an optimally tuned hybrid (PBE-based) gives Pb2ZrTiO6 (space group No. 107) a SR exact-exchange weight from optimal tuning of 19.5 % and a quadratic spread of the Wannier function used to tune the functional of 1.87 Å².

r²SCAN gives CsBaBiF6 (space group No. 63) a calculated density of 5.71 g cm⁻³, an energy above the lowest-energy combination of other phases of 51 meV atom⁻¹ and a cohesion energy of 4.34 eV/atom.

r²SCAN predicts that TiFe2P2 (space group Pnma) has a calculated density of 6.20 g cm⁻³, an energy above the lowest-energy combination of other phases of 115 meV atom⁻¹ and a cohesion energy of 4.81 eV/atom.

r2SCAN+rVV10 gives AgMgScS3 (space group No. 44) a shear modulus G of 39 GPa and a Young's modulus (Y) of 100 GPa.

PBE gives TiVF6 (space group No. 163) a total magnetic moment per atom of 0.38 μ_B/atom.

r²SCAN predicts that Ba2TiReO6 (space group No. 225) has a calculated density of 7.75 g cm⁻³, an energy above the lowest-energy combination of other phases of 2 meV atom⁻¹ and a cohesion energy of 6.21 eV/atom.

PBEsol+D3 gives AlBNAs (space group No. 160) a min. optical phonon freq. at Γ (imag. as negative) of 152.0 cm-1.

vdW-DF3-opt2 gives BaTeO3 (space group No. 11) a calculated density of 5.64 g cm⁻³ and an energy above the lowest-energy combination of other phases of -23 meV atom⁻¹.